{"formula": "monoclinic BaSnTe2", "sg": "P2_1/c, No. 14", "xc": "r2SCAN+rVV10", "field gradient Vzz (Ba) [×10²¹ V/m²]": 6.54, "field gradient's asymmetry (Ba)": 0.03, "quadrupole coupling size (Ba) [MHz]": 37.3, "highest NQR line (Ba) [MHz]": 18.7, "field gradient Vzz (Sn) [×10²¹ V/m²]": -12.1, "field gradient's asymmetry (Sn)": 0.61}
{"formula": "monoclinic USb2O6", "sg": "C2/m, No. 12", "xc": "r2SCAN+rVV10", "field gradient Vzz (U) [×10²¹ V/m²]": -82.8, "field gradient's asymmetry (U)": 0.61, "field gradient Vzz (Sb) [×10²¹ V/m²]": -40.9, "field gradient's asymmetry (Sb)": 0.22, "quadrupole coupling size (Sb) [MHz]": 537, "highest NQR line (Sb) [MHz]": 159}
{"formula": "monoclinic ScPd2Au6", "sg": "C2/m, No. 12", "xc": "r²SCAN", "field gradient Vzz (Sc) [×10²¹ V/m²]": 0.81, "field gradient's asymmetry (Sc)": 0.61, "quadrupole coupling size (Sc) [MHz]": 4.29, "highest NQR line (Sc) [MHz]": 0.883, "field gradient Vzz (Pd) [×10²¹ V/m²]": -4.17, "field gradient's asymmetry (Pd)": 0.21}
{"formula": "trigonal CoTiRuO6", "sg": "P-31c, No. 163", "xc": "r2SCAN+U", "field gradient Vzz (O) [×10²¹ V/m²]": 4.55, "field gradient's asymmetry (O)": 0.17, "quadrupole coupling size (O) [MHz]": 2.82, "highest NQR line (O) [MHz]": 0.841}
{"formula": "tetragonal Y5Ru2Sn", "sg": "I4/mcm, No. 140", "xc": "r²SCAN", "field gradient Vzz (Ru) [×10²¹ V/m²]": -6.53, "field gradient's asymmetry (Ru)": 0.13, "quadrupole coupling size (Ru) [MHz]": 72.7, "highest NQR line (Ru) [MHz]": 21.7, "field gradient Vzz (Sn) [×10²¹ V/m²]": -0.79, "field gradient's asymmetry (Sn)": 0.00}
{"formula": "SrEuCl2F2", "sg": "P4mm", "xc": "r²SCAN", "field gradient Vzz (Sr) [×10²¹ V/m²]": 0.71, "field gradient's asymmetry (Sr)": 0.00, "quadrupole coupling size (Sr) [MHz]": 5.26, "highest NQR line (Sr) [MHz]": 0.877, "field gradient Vzz (Eu) [×10²¹ V/m²]": 1.03, "field gradient's asymmetry (Eu)": 0.00}
{"formula": "tetragonal MnRh4ZnGa2", "sg": "P4/mmm, No. 123", "xc": "r²SCAN", "field gradient Vzz (Mn) [×10²¹ V/m²]": 0.15, "field gradient's asymmetry (Mn)": 0.14, "quadrupole coupling size (Mn) [MHz]": 1.23, "highest NQR line (Mn) [MHz]": 0.367, "field gradient Vzz (Rh) [×10²¹ V/m²]": 0.75, "field gradient's asymmetry (Rh)": 0.82}
{"formula": "cubic Zr6Ru7Al16", "sg": "Fm-3m, No. 225", "xc": "r²SCAN", "field gradient Vzz (Zr) [×10²¹ V/m²]": 10.3, "field gradient's asymmetry (Zr)": 0.00, "quadrupole coupling size (Zr) [MHz]": 43.7, "highest NQR line (Zr) [MHz]": 13.1}
{"formula": "monoclinic Sc6InP2S3", "sg": "C2/m, No. 12", "xc": "r²SCAN", "field gradient Vzz (In) [×10²¹ V/m²]": 12.4, "field gradient's asymmetry (In)": 0.70, "quadrupole coupling size (In) [MHz]": 231, "highest NQR line (In) [MHz]": 36.9, "field gradient Vzz (P) [×10²¹ V/m²]": -0.45, "field gradient's asymmetry (P)": 0.57}
{"formula": "hexagonal BaSr2In6O12", "sg": "P-6, No. 174", "xc": "r²SCAN", "field gradient Vzz (Ba) [×10²¹ V/m²]": 30.1, "field gradient's asymmetry (Ba)": 0.00, "quadrupole coupling size (Ba) [MHz]": 172, "highest NQR line (Ba) [MHz]": 85.8}
{"formula": "monoclinic Mn(SeO3)2", "sg": "P2_1/c, No. 14", "xc": "r2SCAN+U", "field gradient Vzz (Mn) [×10²¹ V/m²]": 0.63, "field gradient's asymmetry (Mn)": 0.87, "quadrupole coupling size (Mn) [MHz]": 5.00, "highest NQR line (Mn) [MHz]": 1.35, "field gradient Vzz (Se) [×10²¹ V/m²]": -34.2, "field gradient's asymmetry (Se)": 0.09}
{"formula": "orthorhombic RbAuTe", "sg": "Pmma, No. 51", "xc": "r2SCAN+rVV10", "field gradient Vzz (Rb) [×10²¹ V/m²]": 2.66, "field gradient's asymmetry (Rb)": 0.64, "quadrupole coupling size (Rb) [MHz]": 8.59, "highest NQR line (Rb) [MHz]": 4.58, "field gradient Vzz (Te) [×10²¹ V/m²]": -37.0, "field gradient's asymmetry (Te)": 0.60}
{"formula": "hexagonal BaSrNi2O6", "sg": "P-6m2, No. 187", "xc": "r2SCAN+U", "field gradient Vzz (Ba) [×10²¹ V/m²]": 16.0, "field gradient's asymmetry (Ba)": 0.00, "quadrupole coupling size (Ba) [MHz]": 91.3, "highest NQR line (Ba) [MHz]": 45.6, "field gradient Vzz (Sr) [×10²¹ V/m²]": 6.92, "field gradient's asymmetry (Sr)": 0.00}
{"formula": "V2Ru2Ge", "sg": "R-3m", "xc": "r²SCAN", "field gradient Vzz (V) [×10²¹ V/m²]": 2.08, "field gradient's asymmetry (V)": 0.00, "quadrupole coupling size (V) [MHz]": 2.61, "highest NQR line (V) [MHz]": 0.560, "field gradient Vzz (Ru) [×10²¹ V/m²]": -3.07, "field gradient's asymmetry (Ru)": 0.00}
{"formula": "monoclinic Cs2KSbBr6", "sg": "P2_1/c, No. 14", "xc": "r2SCAN+rVV10", "field gradient Vzz (Cs) [×10²¹ V/m²]": -2.57, "field gradient's asymmetry (Cs)": 0.94, "quadrupole coupling size (Cs) [MHz]": 0.213, "highest NQR line (Cs) [MHz]": 0.041, "field gradient Vzz (K) [×10²¹ V/m²]": -0.43, "field gradient's asymmetry (K)": 0.47}
{"formula": "ScAuZn", "sg": "P-62m", "xc": "r²SCAN", "field gradient Vzz (Sc) [×10²¹ V/m²]": 1.36, "field gradient's asymmetry (Sc)": 0.83, "quadrupole coupling size (Sc) [MHz]": 7.21, "highest NQR line (Sc) [MHz]": 1.43, "field gradient's asymmetry (Zn)": 1}
{"formula": "orthorhombic ZnPt2RhO6", "sg": "Cmmm, No. 65", "xc": "r²SCAN", "field gradient Vzz (Zn) [×10²¹ V/m²]": 6.99, "field gradient's asymmetry (Zn)": 0.39, "quadrupole coupling size (Zn) [MHz]": 20.6, "highest NQR line (Zn) [MHz]": 6.02, "field gradient Vzz (Rh) [×10²¹ V/m²]": 7.78, "field gradient's asymmetry (Rh)": 0.44}
{"formula": "trigonal HfTaCAs", "sg": "P-3m1, No. 164", "xc": "r²SCAN", "field gradient Vzz (Hf) [×10²¹ V/m²]": 2.75, "field gradient's asymmetry (Hf)": 0.00, "quadrupole coupling size (Hf) [MHz]": 224, "highest NQR line (Hf) [MHz]": 48.1, "field gradient Vzz (Ta) [×10²¹ V/m²]": -3.83, "field gradient's asymmetry (Ta)": 0.00}
{"formula": "NaPbLaCl6", "sg": "P-31c", "xc": "r2SCAN+rVV10", "field gradient Vzz (La) [×10²¹ V/m²]": 3.38, "field gradient's asymmetry (La)": 0.00, "quadrupole coupling size (La) [MHz]": 16.8, "highest NQR line (La) [MHz]": 3.61, "field gradient Vzz (Cl) [×10²¹ V/m²]": 5.71, "field gradient's asymmetry (Cl)": 0.61}
{"formula": "Na3(CO3)Cl", "sg": "R-3c", "xc": "r²SCAN", "field gradient Vzz (Na) [×10²¹ V/m²]": 0.77, "field gradient's asymmetry (Na)": 0.47, "quadrupole coupling size (Na) [MHz]": 1.93, "highest NQR line (Na) [MHz]": 1.00, "field gradient Vzz (C) [×10²¹ V/m²]": 3.21, "field gradient's asymmetry (C)": 0.00}
{"formula": "Mg2ZrZn4", "sg": "Immm", "xc": "r²SCAN", "field gradient Vzz (Mg) [×10²¹ V/m²]": -0.30, "field gradient's asymmetry (Mg)": 0.92, "quadrupole coupling size (Mg) [MHz]": 1.42, "highest NQR line (Mg) [MHz]": 0.381, "field gradient Vzz (Zr) [×10²¹ V/m²]": -9.98, "field gradient's asymmetry (Zr)": 0.20}
{"formula": "CaBiPuO6", "sg": "P-31c", "xc": "r2SCAN+U", "field gradient Vzz (Ca) [×10²¹ V/m²]": 1.72, "field gradient's asymmetry (Ca)": 0.00, "quadrupole coupling size (Ca) [MHz]": 1.70, "highest NQR line (Ca) [MHz]": 0.364, "field gradient Vzz (Bi) [×10²¹ V/m²]": 5.69, "field gradient's asymmetry (Bi)": 0.00}
{"formula": "orthorhombic Mo5NiRh6", "sg": "Immm, No. 71", "xc": "r²SCAN", "field gradient Vzz (Ni) [×10²¹ V/m²]": 2.27, "field gradient's asymmetry (Ni)": 0.85, "quadrupole coupling size (Ni) [MHz]": 8.88, "highest NQR line (Ni) [MHz]": 4.95}
{"formula": "Zr3Si", "sg": "P42/n", "xc": "r²SCAN", "field gradient Vzz (Si) [×10²¹ V/m²]": 0.80, "field gradient's asymmetry (Si)": 0.74}
{"formula": "monoclinic CrZr2Se4", "sg": "C2/m, No. 12", "xc": "r²SCAN", "field gradient Vzz (Cr) [×10²¹ V/m²]": -0.80, "field gradient's asymmetry (Cr)": 0.87, "quadrupole coupling size (Cr) [MHz]": 2.90, "highest NQR line (Cr) [MHz]": 1.62, "field gradient Vzz (Zr) [×10²¹ V/m²]": -3.75, "field gradient's asymmetry (Zr)": 0.09}
{"formula": "ZnC2S2O6F6", "sg": "R-3", "xc": "r2SCAN+rVV10", "field gradient Vzz (S) [×10²¹ V/m²]": -0.97, "field gradient's asymmetry (S)": 0.00, "quadrupole coupling size (S) [MHz]": 1.63, "highest NQR line (S) [MHz]": 0.814, "field gradient Vzz (O) [×10²¹ V/m²]": 12.9, "field gradient's asymmetry (O)": 0.24}
{"formula": "monoclinic ZnV3O8", "sg": "Cm, No. 8", "xc": "r2SCAN+U", "field gradient Vzz (Zn) [×10²¹ V/m²]": -5.07, "field gradient's asymmetry (Zn)": 0.38, "quadrupole coupling size (Zn) [MHz]": 14.9, "highest NQR line (Zn) [MHz]": 4.36}
{"formula": "SrPd2Al3", "sg": "P6/mmm", "xc": "r²SCAN", "field gradient Vzz (Pd) [×10²¹ V/m²]": 5.79, "field gradient's asymmetry (Pd)": 0.62, "quadrupole coupling size (Pd) [MHz]": 92.4, "highest NQR line (Pd) [MHz]": 26.0}
{"formula": "BaMn3Ge2", "sg": "P63/mmc", "xc": "r²SCAN", "field gradient Vzz (Ba) [×10²¹ V/m²]": -8.40, "field gradient's asymmetry (Ba)": 0.00, "quadrupole coupling size (Ba) [MHz]": 47.9, "highest NQR line (Ba) [MHz]": 24.0, "field gradient Vzz (Ge) [×10²¹ V/m²]": 1.62, "field gradient's asymmetry (Ge)": 0.00}
{"formula": "orthorhombic CaAu3In3", "sg": "Pmmn, No. 59", "xc": "r²SCAN", "field gradient Vzz (Ca) [×10²¹ V/m²]": 1.20, "field gradient's asymmetry (Ca)": 0.58, "quadrupole coupling size (Ca) [MHz]": 1.18, "highest NQR line (Ca) [MHz]": 0.244}
{"formula": "tetragonal BaSc2Sb2", "sg": "I4/mmm, No. 139", "xc": "r2SCAN+rVV10", "field gradient Vzz (Ba) [×10²¹ V/m²]": -3.46, "field gradient's asymmetry (Ba)": 0.00, "quadrupole coupling size (Ba) [MHz]": 19.8, "highest NQR line (Ba) [MHz]": 9.88, "field gradient Vzz (Sc) [×10²¹ V/m²]": 2.19, "field gradient's asymmetry (Sc)": 0.00}
{"formula": "hexagonal Sc4InSiC2", "sg": "P-6m2, No. 187", "xc": "r²SCAN", "field gradient Vzz (In) [×10²¹ V/m²]": -30.7, "field gradient's asymmetry (In)": 0.00, "quadrupole coupling size (In) [MHz]": 573, "highest NQR line (In) [MHz]": 95.5, "field gradient Vzz (Si) [×10²¹ V/m²]": -10.5, "field gradient's asymmetry (Si)": 0.00}